Computed values

compound	method	remark	result
Ni2Si/Ge (110)	r2SCAN with HSE06 band edges	-	n-type Schottky barrier height 0.553 eV; p-type Schottky barrier height 0.0996 eV
C49-TiSi2/Si (111), with segregated Y	r2SCAN with HSE06 band edges	this method failed its lab check	n-type Schottky barrier height 0.32 eV; p-type Schottky barrier height 0.79 eV
CoSi2/O-terminated diamond (111)	r2SCAN with HSE06 band edges	this method failed its lab check	n-type Schottky barrier height 2.55 eV; p-type Schottky barrier height 2.75 eV
a-Ti0.7Si0.3O2 in contact with monolayer MoS2	r2SCAN with hybrid band edges	a learned potential made the glass; this method failed its lab check	conduction-band edge of Ti0.7Si0.3O2 above that of MoS2 1.023 eV; valence-band edge of MoS2 above that of Ti0.7Si0.3O2 2.79 eV